Simulation summary

Within r2SCAN+rVV10, CsRbAs (Pmma) is found to have an energy above hull of 48 meV/atom, a cohesive energy of 2.02 eV/atom, a states at Fermi level of 0.35 per eV per atom, an unenhanced Sommerfeld coefficient of 2.49 mJ/(mol K²) and a density of 3.80 g/cm³.

Au₅GaIn (P4/mmm) was studied in DFT (r2SCAN), where its energy above hull equals 49 meV/atom, its cohesive energy equals 3.29 eV/atom, its states at Fermi level equals 0.30 per eV per atom, its unenhanced Sommerfeld coefficient equals 4.97 mJ/(mol K²), its density equals 14.89 g/cm³ and its formation energy with spin-orbit coupling equals -0.094 eV/atom.

Within DFT (r2SCAN), Pd₃Sn co-doped with Zn (2 of 15 Pd sites) and Pb (1 of 5 Sn sites) (remark: it fails the test of stability) is found to have a volume change on forming from the elements of -10.9 %, a heat of formation of -0.482 eV/atom and an energy above competing phases of 0.056 eV/atom.

Within DFT (r2SCAN), Ca3AgIn3 (C2/m) is found to have an energy above hull of 43 meV/atom, a cohesive energy of 2.82 eV/atom, a states at Fermi level of 0.47 per eV per atom, an unenhanced Sommerfeld coefficient of 7.77 mJ/(mol K²) and a density of 4.83 g/cm³.

In experiments on Cu2O (Pn-3m), the heat capacity is 63.64 J/(mol K). Cu2O (I41/amd) was studied in DFT (r2SCAN), where its isochoric heat capacity (50 K) equals 24.6 J/(mol K), its isochoric heat capacity (100 K) equals 42.3 J/(mol K), its isochoric heat capacity (200 K) equals 56.7 J/(mol K), its isochoric heat capacity (298 K) equals 64.2 J/(mol K), its isochoric heat capacity (600 K) equals 71.4 J/(mol K) and its isochoric heat capacity (1000 K) equals 73.5 J/(mol K).

Within DFT (r2SCAN), LaO₁₂Y₇ (C2/c) is found to have a volume at 300 K of 15.47 Å³/atom, a density at 300 K of 5.11 g/cm³, a static bulk modulus of 145 GPa, a bulk modulus at 0 K of 142 GPa, a bulk modulus at 300 K of 141 GPa and a heat capacity at constant pressure at 300 K of 412 J/(mol K).

CoCr₃ (Pm-3n) (ε_[001] = -0.8%, uniaxial) was studied in PBEsol+DMFT, where its electronic heat capacity coefficient γ equals 26.296 mJ/(mol K²).

Al₂₀Ti₂Yb (Fd-3m) was studied in DFT (r2SCAN), where its energy above hull equals 0.0 meV/atom, its cohesive energy equals 3.85 eV/atom, its states at Fermi level equals 0.35 per eV per atom, its unenhanced Sommerfeld coefficient equals 18.9 mJ/(mol K²), its density equals 3.48 g/cm³ and its formation energy with spin-orbit coupling equals -0.235 eV/atom.

Ba2Mg12Zn7 (P-6) was studied in DFT (r2SCAN), where its energy above hull equals 40 meV/atom, its cohesive energy equals 1.77 eV/atom, its states at Fermi level equals 0.41 per eV per atom, its unenhanced Sommerfeld coefficient equals 20.2 mJ/(mol K²) and its density equals 3.55 g/cm³.

Within DFT (r2SCAN), Am₆O₁₂Re (R-3) is found to have an energy above hull of 23 meV/atom, a cohesive energy of 5.90 eV/atom, a states at Fermi level of 0.42 per eV per atom, an unenhanced Sommerfeld coefficient of 18.8 mJ/(mol K²) and a density of 11.04 g/cm³.

Ca5PuTe6 (C2/m) was studied in r2SCAN+rVV10, where its energy above hull equals 24 meV/atom, its cohesive energy equals 4.31 eV/atom, its states at Fermi level equals 0.38 per eV per atom, its unenhanced Sommerfeld coefficient equals 10.8 mJ/(mol K²), its density equals 5.22 g/cm³ and its formation energy with spin-orbit coupling equals -1.796 eV/atom.

Within DFT (r2SCAN), CoRhZr₂ (Pmn2₁) is found to have an energy above hull of 80 meV/atom, a cohesive energy of 5.90 eV/atom, a states at Fermi level of 0.49 per eV per atom, an unenhanced Sommerfeld coefficient of 4.56 mJ/(mol K²) and a density of 8.27 g/cm³.

CS₅Sc₅ (C2/m) was studied in DFT (r2SCAN), where its energy above hull equals 27 meV/atom, its cohesive energy equals 5.83 eV/atom, its states at Fermi level equals 0.21 per eV per atom, its unenhanced Sommerfeld coefficient equals 5.5 mJ/(mol K²) and its density equals 3.31 g/cm³.

AgPtSr₂ (P4/mmm) was studied in DFT (r2SCAN), where its energy above hull equals 71 meV/atom, its cohesive energy equals 3.58 eV/atom, its states at Fermi level equals 0.50 per eV per atom, its unenhanced Sommerfeld coefficient equals 4.72 mJ/(mol K²), its density equals 7.39 g/cm³ and its formation energy with spin-orbit coupling equals -0.513 eV/atom.

Ba₂FeO₄ (P2₁/c) was studied in r2SCAN+U, where its vibrational entropy (50 K) equals 23.1 J/(mol K), its vibrational entropy (100 K) equals 67.9 J/(mol K), its vibrational entropy (200 K) equals 142.8 J/(mol K), its vibrational entropy (298 K) equals 197.4 J/(mol K), its vibrational entropy (600 K) equals 307.3 J/(mol K) and its vibrational entropy (1000 K) equals 394.1 J/(mol K).

AsHfP (P4/nmm) was studied in DFT (r2SCAN), where its energy above hull equals 52 meV/atom, its cohesive energy equals 5.11 eV/atom, its states at Fermi level equals 0.35 per eV per atom, its unenhanced Sommerfeld coefficient equals 2.46 mJ/(mol K²), its density equals 9.02 g/cm³ and its formation energy with spin-orbit coupling equals -0.905 eV/atom.